{"formula": "SrCaNi2O4", "sg": "I4/mmm", "xc": "PBEsol", "remark": "doubtful", "unit cell volume [Å³]": 190.6, "number of formula units Z": 2, "volume per atom [Å³]": 11.92}
{"formula": "TlBa2Nb3O10", "sg": "P4/mmm", "xc": "r2SCAN", "unit cell volume [Å³]": 244.6, "number of atoms in the cell": 16}